DFT results

| Crystal | Symmetry | Method | Remark | Result |
|---|---|---|---|---|
| matlockite-type CaHCl | - | r2SCAN+rVV10 | - | unit cell volume (Z = 2) 98.16 Å³ |
| Y3PS3 | R3c | r2SCAN | - | unit cell volume (hexagonal axes) 884.1 Å³; number of formula units Z 6 |
| CuGdOSe | P4/nmm | PBEsol | - | unit cell volume 128.7 Å³; number of atoms in the cell 8 |
| Al3TiO6 | R3 | PBEsol | - | cell volume (hexagonal axes) 271.8 Å³; number of formula units Z 3 |
| Rb2GeI2Br2 | I4/mmm | r2SCAN+rVV10 | - | unit cell volume (Z = 2) 536.5 Å³ |
| ordered In0.5Al0.5N | P3m1 | SevenNet-0 (machine-learned potential) | - | unit cell volume (4 atoms) 53.21 Å³ |
| IrCoLa | Imma | r2SCAN+rVV10 | - | unit cell volume (Z = 4) 206.5 Å³ |
| cubic perovskite NbNaO3 | - | WC | - | unit cell volume 61.05 Å³; number of formula units Z 1; volume per atom 12.21 Å³ |
| tetragonal SrC2 | - | PBEsol | - | cell volume 110.5 Å³; number of formula units Z 2; volume per atom 18.41 Å³ |
| Cu3KP3O8F6 | C2/c | r2SCAN | - | unit cell volume 1099 Å³; number of formula units Z 4 |
| AlCsS2 | C2/c | HSE06 | - | cell volume 510.2 Å³; number of formula units Z 4 |
| ZnCaSeS | P3m1 | HSE06 | - | cell volume (Z = 1) 109.0 Å³ |
| BeLi2H4 | I-4 | r2SCAN | - | unit-cell volume (Z = 2) 130.3 Å³ |
| Al4SiS4 | Cc | PBEsol | - | unit cell volume 720.8 Å³; number of atoms in the cell 36 |
| BaSrMg4Cu4 | Cmmm | PBEsol | - | conventional cell volume 442.0 Å³; number of formula units Z 2; volume per atom 22.10 Å³ |
| RbO3Cl | R3m | MACE-MPA-0+D3(BJ) (machine-learned potential) | doubtful: it relaxed to a cell whose proportions differ from the given one's by over 8% | unit cell volume (hexagonal axes) 283.3 Å³; number of atoms in the cell 15 |
| AlInAgZr | Pmmm | PBEsol | - | cell volume V 75.03 Å³; number of atoms in the cell 4 |
| RbKZn2P2 | P-3m1 | vdW-DF3-opt2 | - | unit cell volume 148.0 Å³; number of formula units Z 1 |
| CsBF4 | Pnma | r2SCAN | - | unit cell volume (24 atoms) 424.6 Å³ |
| Al2Ti3 | R-3m | PET-OMat-S (machine-learned potential) | - | unit cell volume (hexagonal axes) 248.4 Å³; number of formula units Z 3 |
| FeZnO2 | Pna21 | r2SCAN+U | - | cell volume V (Z = 4) 194.7 Å³ |
| Ti2CaBaO6 | Fm-3m | MACE-MPA-0+D3(BJ) (machine-learned potential) | - | conventional cell volume 489.4 Å³; number of atoms in the cell 40; volume per atom 12.23 Å³ |
| Ag3Sb | Pmmn | r2SCAN+D4 | - | cell volume (Z = 2) 153.0 Å³ |
| MgMn2Bi2 | P-3m1 | r2SCAN+rVV10 | - | unit cell volume (5 atoms) 127.8 Å³; volume per atom 25.56 Å³ |
| Sc2NiPt2Cu | Ibam | r2SCAN | - | cell volume V (24 atoms) 390.5 Å³; volume per atom 16.27 Å³ |
| Ba2NaO3 | Immm | PBEsol | - | unit cell volume 215.7 Å³; number of atoms in the cell 12 |
| GaIrRuV | F-43m | TM | - | unit cell volume 216.8 Å³; number of atoms in the cell 16 |
| Co4Cr | I4/m | PBEsol | doubtful | unit cell volume 102.6 Å³; number of atoms in the cell 10 |
| C15H12N2O2 | P21 | r2SCAN+rVV10 | - | cell volume 569.2 Å³; number of formula units Z 2 |
| Sr2Zn2GeSn | P-6m2 | r2SCAN | - | unit-cell volume 158.4 Å³; number of atoms in the cell 6; volume per atom 26.40 Å³ |
| InNbYC | P63mc | PBE | - | volume of the conventional unit cell 150.1 Å³; number of atoms in the cell 8; volume per atom 18.76 Å³ |
| Cu4RhW | F-43m | HSE06 | - | conventional cell volume (24 atoms) 296.8 Å³; volume per atom 12.37 Å³ |